Computed values

Calculations on tetragonal Zr₂RuPtSb₂ (No. 122) with r²SCAN yield a volume of the conventional unit cell of 509.8 Å³, a number of formula units Z of 4 and a volume per atom of 21.24 Å³.
Calculations on trigonal MgMn₄Ge₃ (No. 162) with r²SCAN yield a volume of the conventional unit cell of 255.0 Å³ and a number of atoms in the cell of 16.
With PBE, we obtain for rhombohedral PtAgCu₂ (No. 166) a conventional cell volume (hexagonal axes, Z = 6) of 347.7 Å³.
With PBE, we obtain for monoclinic Si₄C₃Ge (No. 8) a volume of the conventional unit cell of 206.7 Å³ and a number of formula units Z of 2.
Calculations on monoclinic LiMnGe₂O₆ (No. 15) with r²SCAN yield a unit cell volume of 428.0 Å³, a number of atoms in the cell of 40 and a volume per atom of 10.70 Å³.
Calculations on orthorhombic LaTi₂PdRh (No. 42) with r²SCAN yield a unit cell volume (20 atoms) of 407.1 Å³ and a volume per atom of 20.35 Å³.
With r²SCAN+rVV10, we obtain for hexagonal Hf₄C₃Sb (No. 194) a unit cell volume of 235.4 Å³, a number of atoms in the cell of 16 and a volume per atom of 14.71 Å³.
With HSE06, we obtain for YIrH6 (R-3m) a volume of the unit cell (hexagonal axes, 24 atoms) of 198.8 Å³.
Calculations on monoclinic CsNaOsCl₆ (No. 5) with r²SCAN+rVV10 yield a unit cell volume (18 atoms) of 577.1 Å³.
With B3LYP, we obtain for Heusler Pd₂ZrSn a cell volume V (Z = 4) of 297.9 Å³.
With HSE06, we obtain for cubic HfSTe (No. 216) a volume of the conventional unit cell (48 atoms) of 1356 Å³.
Calculations on orthorhombic MgB₂C₂ (No. 64) with r²SCAN yield a unit cell volume (80 atoms) of 757.6 Å³.
With MACE-MPA-0 (machine-learned potential), we obtain for SnHfSi2O8 (Cm) a conventional cell volume (Z = 4) of 496.4 Å³.
With HSE06, we obtain for triclinic Cd₂Ga₂Sn₃ (No. 2) a volume of the unit cell of 172.3 Å³ and a number of atoms in the cell of 7.
With PBE, we obtain for rhombohedral In₂CN (No. 166) a volume of the conventional unit cell (hexagonal axes) of 163.1 Å³, a number of atoms in the cell of 12 and a volume per atom of 13.59 Å³.
With PBEsol, we obtain for zinc-blende cadmium(II) selenide a cell volume V (8 atoms) of 225.9 Å³.
Calculations on orthorhombic PbGe₂Te₃ (No. 71) with PBEsol yield a cell volume V (12 atoms) of 340.1 Å³.
With LDA, we obtain for Cd4ZnS5 (I-4m2) a unit cell volume of 457.8 Å³ and a number of atoms in the cell of 20.
Calculations on monoclinic ZrTaC (No. 12) with r²SCAN yield a cell volume V of 184.5 Å³ and a number of formula units Z of 4.
Calculations on tetragonal AgCuZnSiTe₄ (No. 82) with HSE06 yield a conventional cell volume of 455.9 Å³ and a number of formula units Z of 2.
Calculations on hexagonal MoAu₃P₂ (No. 187) with r²SCAN+rVV10 yield a unit cell volume of 102.5 Å³, a number of atoms in the cell of 6 and a volume per atom of 17.09 Å³.
Calculations on hexagonal Sr₃Al₅ (No. 194) with r²SCAN yield a unit cell volume of 422.6 Å³ and a number of formula units Z of 2.
Calculations on karrooite (magnesium dititanate) with CHGNet 0.3.0 (machine-learned potential) yield a unit cell volume (Z = 4) of 374.0 Å³.
With r²SCAN+rVV10, we obtain for tetragonal CaGe₃ (No. 139) a unit cell volume of 654.7 Å³ and a number of formula units Z of 8.
With r²SCAN+rVV10, we obtain for orthorhombic K₂NiP₂ (No. 63) a volume of the conventional unit cell (20 atoms) of 476.4 Å³ and a volume per atom of 23.82 Å³.
With r²SCAN, we obtain for Cr4AlGeC2 (P-6m2) a cell volume of 94.88 Å³ and a number of atoms in the cell of 8.
Calculations on monoclinic Al₃GaSe₃S₂ (No. 8) with PBEsol yield a unit cell volume (18 atoms) of 352.2 Å³.
With vdW-DF2, we obtain for rhombohedral carbon (No. 166) a unit cell volume (hexagonal axes) of 108.6 Å³, a number of atoms in the cell of 12 and a volume per atom of 9.047 Å³.
Calculations on tetragonal Ba₂Nd₂Zn₂H (No. 82) with r²SCAN+rVV10 yield a unit cell volume of 825.4 Å³ and a number of formula units Z of 4.
With TM, we obtain for hexagonal Ba₃Sb₂P (No. 189) a cell volume V (12 atoms) of 464.8 Å³.
With PBEsol, we obtain for BaMnO3 (P63cm) a unit cell volume of 409.7 Å³, a number of formula units Z of 6 and a volume per atom of 13.66 Å³.
Calculations on Ta4GaTe2Se2S4 (Imm2) with r²SCAN+SOC yield a volume of the conventional unit cell of 597.1 Å³ and a number of formula units Z of 2.